When NZP-type BaTi4(PO4)6 is calculated with HSE06, the net spin moment is 0.00 μB per atom.